First-principles data

Within r2SCAN+rVV10, V3Sb4 (space group C2/m) is found to have a formation energy of -0.26 eV/atom.

Within DFT (r2SCAN), a (001)-oriented Pt4Rh4W surface (space group I4/mmm) (slab thickness = 5.8 Å) is found to have a density of states within about 0.2 eV of the Fermi level of 1.120 states/eV per atom.

Within DFT (PBEsol), TiCu2MgTe4 (space group Amm2) is found to have a volume of 28.0 Å³/atom.

Within DFT (r2SCAN), LaAuCd2 (space group Cmcm) is found to have a formation energy of -0.58 eV/atom.